DFT results

- tetragonal Al1 Mg7 Pr24 in P4/mmm, no. 123: r²SCAN unit-cell volume 1030 Å³, number of formula units Z 1
- orthorhombic ordered In₀.₅Ga₀.₅P₀.₅Sb₀.₅ in Pmm2, no. 25: PET-OMAD-S (machine-learned potential) unit cell volume 107.2 Å³, number of atoms in the cell 4
- monoclinic Cs6 F5 H1 in C2/m, no. 12: r²SCAN+rVV10 unit cell volume (24 atoms) 645.1 Å³, volume per atom 26.88 Å³
- orthorhombic Hg2 Mg1 Te5 Zn2 in Imm2, no. 44: HSE06 unit cell volume 648.3 Å³, number of formula units Z 2